Simulation summary

Crystal & Space group & Functional & Hole self-trapping energy [eV] & Hole polaron level above the VBM [eV] \\
\hline
Ca1 Cd1 F6 Rb2 & I4/m, no. 87 & DFT (r2SCAN) & 1.22 & 2.79 \\
alpha-boron trioxide & - & DFT (r2SCAN) & 0.82 & 2.23 \\
Ba2 C1 O4 & Pnma, no. 62 & DFT (r2SCAN) & 0.77 & 2.05 \\